DFT results

compound & space group & functional & remark & result \\
\hline
IrNiCu & Fmm2, no. 42 & r2SCAN meta-GGA & doubtful; another spin order may be lower & magnetic moment per formula unit 1.35 μB \\
Sr2NdBiO6 & P21/c & r2SCAN meta-GGA & 4f moments left out & net magnetic moment 0.00 μB/formula unit \\
β-lithium phosphate & Pmn2$_{1}$, no. 31 & r2SCAN meta-GGA & - & total magnetic moment per formula unit 0.00 μB \\
Ni$_{7}$O$_{8}$ & P2/m, no. 10 & r²SCAN+U & the magnetic order is undecided & total magnetic moment 4.00 μB per formula unit \\
Eu$_{5}$Nb$_{4}$O$_{15}$ & P$\bar{3}$m1, no. 164 & r2SCAN meta-GGA & - & magnetic moment 6.98 μB/formula unit \\
Na$_{2}$Cr$_{3}$SbO$_{8}$ & R$\bar{3}$m, no. 166 & r2SCAN meta-GGA & - & magnetic moment 0.00 μB per formula unit \\
Ni4PdSe8 & C2/m & r2SCAN meta-GGA & - & total spin moment 0.00 μB per formula unit \\
Gd2W4O15 & P21/c & BEEF-vdW & the magnetic order is undecided & magnetic moment 0.00 μB per formula unit \\
Pd$_{19}$Ga$_{2}$Te$_{30}$Br$_{6}$ & P$\bar{1}$, no. 2 & r²SCAN+rVV10 & - & total moment μ$_{tot}$ 0.00 μB per formula unit \\
YRu2Li3 & P6/mmm & rev-vdW-DF2 & another spin order may be lower & magnetic moment 0.62 μB per formula unit \\
BaHfBi & I4/mmm, no. 139 & r²SCAN+rVV10 & the magnetic order is undecided & total magnetic moment per formula unit 0.00 μB \\
Na$_{2}$In$_{2}$Sb$_{7}$As & P2$_{1}$/m, no. 11 & HSEsol & - & total magnetization per formula unit 0.00 μB \\